{"formula": "trigonal Sc2 Se6 Sn3", "sg": "P-31m, no. 162", "xc": "MACE-MPA-0 (machine-learned potential)", "shear modulus (Hill average) [GPa]": 18.35, "Young's modulus (Hill average) [GPa]": 48.06, "elastic constant C11 [GPa]": 61.93, "elastic constant C12 [GPa]": 27.95, "elastic constant C13 [GPa]": 29.14, "elastic constant C33 [GPa]": 86.64}
{"formula": "monoclinic nickel(II) chloride (NiCl2)", "sg": "P21/c, no. 14", "case": "on the lattice of PdCl2", "xc": "r2SCAN+rVV10", "shear modulus (Hill average) [GPa]": 12.90, "Young's modulus (Hill average) [GPa]": 30.42, "Poisson's ratio (Hill average)": 0.179}
{"formula": "Ta3VN5", "sg": "Cm", "xc": "MACE-MPA-0 (machine-learned potential)", "shear modulus (Hill average) [GPa]": 98.45, "Young's modulus (Hill average) [GPa]": 258.5, "Poisson's ratio (Hill average)": 0.313, "longitudinal speed of sound in a polycrystal [km/s]": 5.679, "transverse speed of sound in a polycrystal [km/s]": 2.963, "elastic Debye temperature [K]": 444.8}
{"formula": "hexagonal Co7 Mn1", "sg": "P-6m2, no. 187", "xc": "MEAM (force field)", "shear modulus (Hill average) [GPa]": 77.81, "Young's modulus (Hill average) [GPa]": 205.7, "elastic constant C11 [GPa]": 306.7, "elastic constant C12 [GPa]": 144.8, "elastic constant C13 [GPa]": 128.1, "elastic constant C33 [GPa]": 318.9}
{"formula": "cubic In1 Ir1 Mg1 Zr1", "sg": "F-43m, no. 216", "xc": "PET-OMat-S (machine-learned potential)", "shear modulus (Hill average) [GPa]": 52.15, "Young's modulus (Hill average) [GPa]": 137.8, "elastic constant C11 [GPa]": 157.1, "elastic constant C12 [GPa]": 114.3, "elastic constant C44 [GPa]": 93.22, "Poisson's ratio (Hill average)": 0.321}
{"formula": "orthorhombic ordered Si0.5Ge0.5O2", "sg": "Cmmm, no. 65", "xc": "PBEsol", "shear modulus (Hill average) [GPa]": 167.0, "Young's modulus (Hill average) [GPa]": 413.3, "transverse speed of sound in a polycrystal [km/s]": 5.620, "elastic Debye temperature [K]": 904.5}
{"formula": "tetragonal zinc nitride (Zn3N2)", "sg": "I4/mmm, no. 139", "xc": "MACE-MPA-0 (machine-learned potential)", "shear modulus (Hill average) [GPa]": 32.52, "Young's modulus (Hill average) [GPa]": 90.23, "elastic constant C11 [GPa]": 253.7, "elastic constant C12 [GPa]": 63.36, "elastic constant C13 [GPa]": 78.60, "elastic constant C33 [GPa]": 253.9}
{"formula": "tetragonal Ru1 Sc2", "sg": "P4/mmm, no. 123", "xc": "PET-OMAD-S (machine-learned potential)", "shear modulus (Hill average) [GPa]": 37.45, "Young's modulus (Hill average) [GPa]": 97.30, "elastic constant C11 [GPa]": 181.0, "elastic constant C12 [GPa]": 46.50, "elastic constant C13 [GPa]": 52.05, "elastic constant C33 [GPa]": 94.37}